First-principles data

RbSmO2 in R-3m, Sm vacancy, in the growth that favours it most | r2SCAN with HSE06 band edges | defect formation energy at the valence band maximum (q = +1) 3.98 eV | defect formation energy at the valence band maximum (q = 0) 4.76 eV | defect formation energy at the valence band maximum (q = -2) 6.84 eV | defect formation energy at the valence band maximum (q = -3) 8.73 eV
Cd1 Mg2 Te3 in Cc, native Mg interstitial, at the allowed chemical potentials that minimize its formation energy | r2SCAN+rVV10 with HSE06 band edges (remark: further charges may be stable) | defect formation energy at the valence band maximum (q = +2) -1.33 eV
La2Ti2SiO9 in C2/m, N on O's site, site 4i at 0.47 0 0.81, in the growth that favours it most | r2SCAN with HSE06 band edges | defect formation energy at the valence band maximum (q = +3) -2.91 eV | defect formation energy at the valence band maximum (q = +2) -1.49 eV | defect formation energy at the valence band maximum (q = 0) 2.41 eV | defect formation energy at the valence band maximum (q = -1) 4.11 eV
BaWO4 in P21/c, interstitial H, in the growth that favours it most | r2SCAN with HSE06 band edges | defect formation energy at the valence band maximum (q = +1) -2.28 eV | defect formation energy at the valence band maximum (q = 0) 1.47 eV | defect formation energy at the valence band maximum (q = -1) 5.98 eV
B1 O3 P1 Sr3 in P6₃/mmc, O-on-P antisite, at the allowed chemical potentials that minimize its formation energy | r2SCAN with HSE06 band edges | defect formation energy at the valence band maximum (q = +1) 0.70 eV | defect formation energy at the valence band maximum (q = 0) 2.40 eV | defect formation energy at the valence band maximum (q = -1) 4.97 eV
B2 Cs1 O6 Ta1 in Pmn2₁, F on the O site, Wyckoff site 2a, (x, y, z) = (0, 0.04, 0.38), atomic chemical potentials minimizing the defect formation energy | r2SCAN with HSE06 band edges (remark: further charges may be stable) | defect formation energy at the valence band maximum (q = +1) -3.95 eV | defect formation energy at the valence band maximum (q = 0) 0.36 eV
B1 N3 Sr3 in P4/mmm, B vacancy defect, at the allowed chemical potentials that minimize its formation energy | r2SCAN with HSE06 band edges | defect formation energy at the valence band maximum (q = +1) 1.33 eV | defect formation energy at the valence band maximum (q = 0) 2.16 eV | defect formation energy at the valence band maximum (q = -2) 4.13 eV | defect formation energy at the valence band maximum (q = -3) 5.39 eV
kyawthuite (BiSbO₄) in C2/c, native Sb interstitial, at the allowed chemical potentials that minimize its formation energy | r2SCAN with HSE06 band edges (remark: further charges may be stable) | defect formation energy at the valence band maximum (q = +5) -7.26 eV | defect formation energy at the valence band maximum (q = +4) -5.35 eV | defect formation energy at the valence band maximum (q = +3) -4.44 eV | defect formation energy at the valence band maximum (q = +2) -1.12 eV | defect formation energy at the valence band maximum (q = +1) 2.26 eV
Ag1 Al1 S4 Zn2 in I-42m, N on the S site, at the allowed chemical potentials that minimize its formation energy | r2SCAN with HSE06 band edges (remark: further charges may be stable) | defect formation energy at the valence band maximum (q = +1) 3.22 eV | defect formation energy at the valence band maximum (q = 0) 3.15 eV | defect formation energy at the valence band maximum (q = -1) 4.00 eV
Al2Te5 in C2/m, Sb on Te's site, site 2a at 0 0 0, in the growth that favours it most | r2SCAN+rVV10 with HSE06 band edges | defect formation energy at the valence band maximum (q = +1) 0.23 eV | defect formation energy at the valence band maximum (q = 0) 0.75 eV | defect formation energy at the valence band maximum (q = -1) 1.58 eV
anti-K2NiF4-type Ca₄Sb₂O, native O interstitial, at the allowed chemical potentials that minimize its formation energy | r2SCAN+rVV10 with HSE06 band edges (remark: further charges may be stable) | defect formation energy at the valence band maximum (q = 0) 1.84 eV | defect formation energy at the valence band maximum (q = -2) 3.43 eV
I3 Nd1 O9 in P2₁/c, Ca on the Nd site, at the chemical potentials of the host's decomposition phases | r2SCAN with HSE06 band edges | defect formation energy at the valence band maximum (q = -1) 2.73 eV